Crystal, Symmetry, Case, Theory, Remark, Result, experiment
ScTiP2, I4_1/amd, at the lattice parameters of ScHfP2, PBEsol+DMFT, -, electronic heat capacity coefficient 6.444 mJ/(mol K²), -
Y5Cu2Ga, I4/mcm, -, r2SCAN, -, ΔE_hull 40 meV atom⁻¹; cohesive energy per atom 4.19 eV per atom; total DOS at the Fermi energy 1.17 per eV per atom; unrenormalised electronic heat capacity coefficient 22.08 mJ/(mol K²); density 5.44 g/cc, -
CrMnCoGa, F-43m, -, r2SCAN, -, ΔE_hull 0.0 meV atom⁻¹; cohesive energy per atom 3.77 eV per atom; total DOS at the Fermi energy 0.35 per eV per atom; unrenormalised electronic heat capacity coefficient 3.32 mJ/(mol K²); density 7.61 g/cc, -
Pd2PtAl, Fmmm, -, r2SCAN, -, ΔE_hull 15 meV atom⁻¹; cohesive energy per atom 5.04 eV per atom; total DOS at the Fermi energy 0.51 per eV per atom; unrenormalised electronic heat capacity coefficient 4.80 mJ/(mol K²); density 12.34 g/cc; energy of formation including the spin-orbit interaction -0.660 eV per atom, -
V12PdSi3, Pmmm, -, r2SCAN, -, ΔE_hull 9 meV atom⁻¹; cohesive energy per atom 5.05 eV per atom; total DOS at the Fermi energy 1.04 per eV per atom; unrenormalised electronic heat capacity coefficient 39.2 mJ/(mol K²); density 6.40 g/cc, -
GdNi2Ga, Pmma, -, PBEsol+DMFT at 600 K with a fixed double counting, -, magnetic-ion contribution to the states at the poorer edge of the DMFT gap (0 if there is no gap or a wide band sets it) 0.00 %; electronic heat capacity coefficient by DMFT 4.96 mJ/(mol K²), -
HfTiTe3, P2_1/m, -, r2SCAN+rVV10, -, ΔE_hull 31 meV atom⁻¹; cohesive energy per atom 4.71 eV per atom; total DOS at the Fermi energy 0.42 per eV per atom; unrenormalised electronic heat capacity coefficient 4.90 mJ/(mol K²); density 7.64 g/cc; energy of formation including the spin-orbit interaction -0.881 eV per atom, -
vacancy-ordered double perovskite cesium hexabromostannate (Cs2SnBr6), Fm-3m, -, r2SCAN+rVV10, -, molar heat capacity at constant volume at 50 K 133.2 J/(mol K); molar heat capacity at constant volume at 100 K 188.1 J/(mol K); molar heat capacity at constant volume at 200 K 213.3 J/(mol K); molar heat capacity at constant volume at 298 K 219.6 J/(mol K); molar heat capacity at constant volume at 600 K 223.2 J/(mol K); molar heat capacity at constant volume at 1000 K 224.1 J/(mol K), -
scandium(III) sulfide (Sc2S3), C2/m, -, PET-OMAD-S (machine-learned potential), -, lowest zone-centre optic mode frequency (negative when imaginary) 127.6 cm^-1; average linear thermal expansion coefficient at 300 K 10.89 10⁻⁶/K; mode-averaged Grüneisen parameter at T = 300 K 1.054; heat capacity at 300 K under constant pressure 113.40 J/(mol K); entropy at 298.15 K 129.25 J/(mol K), Sc2S3 (Fddd): standard entropy = 29.5 cal/(mol K) (298 K)
SrCu6Si4, P-6m2, -, r2SCAN, -, ΔE_hull 129 meV atom⁻¹; cohesive energy per atom 4.11 eV per atom; total DOS at the Fermi energy 0.32 per eV per atom; unrenormalised electronic heat capacity coefficient 8.2 mJ/(mol K²); density 6.12 g/cc, -
La2AlSb4, P-4m2, -, "r2SCAN+rVV10, quasi-harmonic to first order, at constant pressure, with the electrons' part, if any", -, r2SCAN isobaric heat capacity at 300 K 171.5 J/(mol K), -
Ru4CoAl5, P4/mmm, at the lattice parameters of Cu4CoAl5, PBEsol+DMFT, -, electronic heat capacity coefficient 19.15 mJ/(mol K²), -
Hf2MoCo6Al3, P4/mmm, -, PBEsol+DMFT, -, electronic heat capacity coefficient 50.10 mJ/(mol K²), -
TaCo2Ni, I-4m2, sheared by +3% between the [100] and [001] axes, PBEsol+DMFT, -, electronic heat capacity coefficient 36.584 mJ/(mol K²), -
amorphous Zr19Hf14.3O66.7, -, -, r2SCAN+rVV10, a learned potential made the glass, phonon entropy S_ph (T = 300 K) 2.35 k_B per atom; zero-point energy per atom 67.8 meV atom⁻¹, -
Li4RhH5, I4/mmm, -, r2SCAN, -, ΔE_hull 79 meV atom⁻¹; cohesive energy per atom 2.74 eV per atom; total DOS at the Fermi energy 0.14 per eV per atom; unrenormalised electronic heat capacity coefficient 3.3 mJ/(mol K²); density 2.73 g/cc, "Li4RhH5 (orthorhombic, Cmcm): density = 2.895 g/cm³ (single crystal, X-ray density from unit cell, single-crystal X-ray diffraction)"
MgPd2Zn10, Fmmm, -, r2SCAN, -, ΔE_hull 102 meV atom⁻¹; cohesive energy per atom 2.08 eV per atom; total DOS at the Fermi energy 0.27 per eV per atom; unrenormalised electronic heat capacity coefficient 8.3 mJ/(mol K²); density 7.45 g/cc, -
europium hydride chloride (EuHCl), P4/nmm, -, r2SCAN, -, molar heat capacity at constant volume at 50 K 21.0 J/(mol K); molar heat capacity at constant volume at 100 K 38.1 J/(mol K); molar heat capacity at constant volume at 200 K 48.0 J/(mol K); molar heat capacity at constant volume at 298 K 54.6 J/(mol K); molar heat capacity at constant volume at 600 K 66.9 J/(mol K); molar heat capacity at constant volume at 1000 K 71.4 J/(mol K), -
V2O2(CN2), P-3m1, -, r2SCAN, -, vibrational entropy at 50 K 2.8 J/(mol K); vibrational entropy at 100 K 16.8 J/(mol K); vibrational entropy at 200 K 59.5 J/(mol K); vibrational entropy at 298 K 100.8 J/(mol K); vibrational entropy at 600 K 195.3 J/(mol K); vibrational entropy at 1000 K 275.8 J/(mol K), -
Pd4CuAl, C2/m, -, r2SCAN, -, ΔE_hull 8 meV atom⁻¹; cohesive energy per atom 4.48 eV per atom; total DOS at the Fermi energy 0.32 per eV per atom; unrenormalised electronic heat capacity coefficient 4.50 mJ/(mol K²); density 10.19 g/cc, -
Y5Ag4Ga, P4/mmm, -, r2SCAN, -, ΔE_hull 17 meV atom⁻¹; cohesive energy per atom 3.89 eV per atom; total DOS at the Fermi energy 0.58 per eV per atom; unrenormalised electronic heat capacity coefficient 13.6 mJ/(mol K²); density 6.65 g/cc, -
LaZn4Ge3, P4/mmm, -, r2SCAN, -, ΔE_hull 66 meV atom⁻¹; cohesive energy per atom 2.98 eV per atom; total DOS at the Fermi energy 0.22 per eV per atom; unrenormalised electronic heat capacity coefficient 4.08 mJ/(mol K²); density 6.76 g/cc, -
Sr8Bi5S, I-4, -, r2SCAN+rVV10, -, ΔE_hull 47 meV atom⁻¹; cohesive energy per atom 3.51 eV per atom; total DOS at the Fermi energy 0.51 per eV per atom; unrenormalised electronic heat capacity coefficient 16.7 mJ/(mol K²); density 5.95 g/cc; energy of formation including the spin-orbit interaction -1.271 eV per atom, -
Sr3Ta5O15, P4/mbm, -, r2SCAN, -, ΔE_hull 32 meV atom⁻¹; cohesive energy per atom 7.06 eV per atom; total DOS at the Fermi energy 0.11 per eV per atom; unrenormalised electronic heat capacity coefficient 6.0 mJ/(mol K²); density 7.63 g/cc; energy of formation including the spin-orbit interaction -3.243 eV per atom, -
W2RuB2, P4/mnc, -, r2SCAN, -, ΔE_hull 5 meV atom⁻¹; cohesive energy per atom 7.24 eV per atom; total DOS at the Fermi energy 0.27 per eV per atom; unrenormalised electronic heat capacity coefficient 3.20 mJ/(mol K²); density 14.74 g/cc; energy of formation including the spin-orbit interaction -0.298 eV per atom, -
Ag2BeSnS4, I-4, -, r2SCAN, -, molar heat capacity at constant volume at 50 K 61.6 J/(mol K); molar heat capacity at constant volume at 100 K 106.4 J/(mol K); molar heat capacity at constant volume at 200 K 156.8 J/(mol K); molar heat capacity at constant volume at 298 K 176.8 J/(mol K); molar heat capacity at constant volume at 600 K 192.8 J/(mol K); molar heat capacity at constant volume at 1000 K 196.8 J/(mol K), -
Zr3Ru, P4/mmm, -, "a learned potential, harmonic, at constant volume, without any electrons' part, on a structure that the potential relaxed and DFT didn't", -, MLIP harmonic C_V(298 K) 95.2 J/(mol K), -
CsCl-type YTl, -, -, r2SCAN, -, ΔE_hull 30 meV atom⁻¹; cohesive energy per atom 3.56 eV per atom; total DOS at the Fermi energy 0.69 per eV per atom; unrenormalised electronic heat capacity coefficient 3.26 mJ/(mol K²); density 9.00 g/cc; energy of formation including the spin-orbit interaction -0.518 eV per atom, -
usovite-type Ba2CaCuCr2F14, -, -, r2SCAN+U, -, vibrational entropy at 50 K 44 J/(mol K); vibrational entropy at 100 K 146 J/(mol K); vibrational entropy at 200 K 346 J/(mol K); vibrational entropy at 298 K 502 J/(mol K); vibrational entropy at 600 K 820 J/(mol K); vibrational entropy at 1000 K 1068 J/(mol K), -
La2PtAu3Ge4, P-4m2, -, r2SCAN, -, ΔE_hull 59 meV atom⁻¹; cohesive energy per atom 4.64 eV per atom; total DOS at the Fermi energy 0.43 per eV per atom; unrenormalised electronic heat capacity coefficient 10.2 mJ/(mol K²); density 10.87 g/cc; energy of formation including the spin-orbit interaction -0.725 eV per atom, -
ZrVCu2Ga4, P4mm, -, PBEsol+DMFT, -, electronic heat capacity coefficient 14.096 mJ/(mol K²), -
Ca2Ir3Al9, Cmcm, -, r2SCAN, -, ΔE_hull 0.0 meV atom⁻¹; cohesive energy per atom 4.94 eV per atom; total DOS at the Fermi energy 0.33 per eV per atom; unrenormalised electronic heat capacity coefficient 10.8 mJ/(mol K²); density 6.33 g/cc; energy of formation including the spin-orbit interaction -0.799 eV per atom, -